Within optPBE-vdW, a (001)-oriented YZr5In6 surface in #71 (slab thickness = 6.7 Å) (remark: doubtful: it includes the strain energy of another functional's geometry) is found to have a surface energy γ of 1.4 J/m2. Within HSE06, the Mo_i defect in β-magnesium molybdate is found to have a (+5/+4) defect level above the top of the valence band of 0.80 eV, a (+5/+4) defect level below the bottom of the conduction band of 4.39 eV, a (+4/+3) defect level above the top of the valence band of 1.46 eV and a (+4/+3) defect level below the bottom of the conduction band of 3.73 eV. The Vac_Tl defect in TlNdS2 in #166 was studied in r²SCAN+rVV10 with HSE06 band edges (remark: 4f levels left out), where its (0/-1) defect level above the top of the valence band equals 0.01 eV and its (0/-1) defect level below the bottom of the conduction band equals 2.15 eV. manganese trichloride in #15 was studied in r²SCAN+U+rVV10, where its energy above the convex hull equals 0.0 meV/atom and its density equals 2.89 g/cc.